Simulation summary

LaMnAl6 (P4/mmm) (on the lattice of SrMnAl6) was studied in PBEsol+DMFT, where its highest long-lived on-site d-electron moment in the paramagnetic (PM) phase equals 2.352 μ_B and its largest instantaneous d-electron local moment equals 2.728 μ_B.
Within PBEsol+DMFT, NbSTe (F-43m) is found to have a highest long-lived on-site d-electron moment in the paramagnetic (PM) phase of 0.108 μ_B, a largest instantaneous d-electron local moment of 1.712 μ_B and a quasiparticle mass renormalisation of 1.050.
Within PBEsol+DMFT, Bi substituting for Mn in MnCl2Br2 (P-1) (1 in 6) is found to have a highest long-lived on-site d-electron moment in the paramagnetic (PM) phase of 3.263 μ_B and a largest instantaneous d-electron local moment of 3.478 μ_B.
Within PBEsol+DMFT, PdCuPO (P4/nmm) is found to have a highest long-lived on-site d-electron moment in the paramagnetic (PM) phase of 0.383 μ_B, a largest instantaneous d-electron local moment of 0.863 μ_B and a quasiparticle mass renormalisation of 1.819.
A boron-on-nitrogen substitution in Ti3InN (R-3m) (site fraction 1/7) was studied in PBEsol+DMFT, where its highest long-lived on-site d-electron moment in the paramagnetic (PM) phase equals 0.273 μ_B and its largest instantaneous d-electron local moment equals 1.620 μ_B.
palladium difluoride (PdF2) (Fm-3m) was studied in PBEsol+DMFT, where its highest long-lived on-site d-electron moment in the paramagnetic (PM) phase equals 1.893 μ_B and its largest instantaneous d-electron local moment equals 1.921 μ_B.
MoVS2Se2 (P-6m2) was studied in PBEsol+DMFT, where its highest long-lived on-site d-electron moment in the paramagnetic (PM) phase equals 0.539 μ_B, its largest instantaneous d-electron local moment equals 1.830 μ_B and its quasiparticle mass renormalisation equals 1.449.
Within PBEsol+DMFT, Fe6ZnSi (P4/mmm) (with the lattice vectors of Fe6SnSi) is found to have a highest long-lived on-site d-electron moment in the paramagnetic (PM) phase of 2.345 μ_B and a largest instantaneous d-electron local moment of 2.613 μ_B.
Within PBEsol+DMFT, Mn2Co3Ge (P-3m1) (6 GPa) is found to have a highest long-lived on-site d-electron moment in the paramagnetic (PM) phase of 3.331 μ_B and a largest instantaneous d-electron local moment of 3.529 μ_B.
Within PBEsol+DMFT, VPtS3Te (P3m1) is found to have a highest long-lived on-site d-electron moment in the paramagnetic (PM) phase of 1.088 μ_B, a largest instantaneous d-electron local moment of 2.093 μ_B and a quasiparticle mass renormalisation of 2.114.
Au2CoSn (F-43m) was studied in PBEsol+DMFT, where its highest long-lived on-site d-electron moment in the paramagnetic (PM) phase equals 1.581 μ_B, its largest instantaneous d-electron local moment equals 1.819 μ_B and its quasiparticle mass renormalisation equals 5.565.
TiMnFePt (F-43m) (under biaxial strain of +2.25% in the (001) plane, other dimensions fixed) was studied in PBEsol+DMFT, where its highest long-lived on-site d-electron moment in the paramagnetic (PM) phase equals 3.650 μ_B and its largest instantaneous d-electron local moment equals 3.787 μ_B.